First-principles data

formula	symmetry	functional	mean Bader basin volume (Cu) [Å³]	mean Bader basin volume (Zn) [Å³]	mean Bader basin volume (Co) [Å³]	mean Bader basin volume (O) [Å³]
Cu₃ZnCo₄O₁₂	#204	r2SCAN+U	8.3	9.2	6.8	9.5